{"compound": "RhZn2Ga", "space_group": "P63/mmc, no. 194", "method": "PET-OMat-S (machine-learned potential)", "volume of the unit cell (Z = 2) [Å³]": 125.4}